With PW91, we obtain for cubic perovskite SRO a total magnetic moment per formula unit of 1.79 μB.
Calculations on Ni₄Be₃Si₃ (space group Pm) with DFT-PBEsol yield a total magnetic moment per formula unit of 0.00 μB.
Calculations on Zr₃V(P₂O₇)₄ (space group P1) with DFT (r2SCAN) (remark: the magnetic order is undecided) yield a total magnetic moment per formula unit of 1.00 μB.
With DFT (r2SCAN), we obtain for Mg2ScOsO6 (space group C2/m) a total magnetic moment per formula unit of 0.00 μB.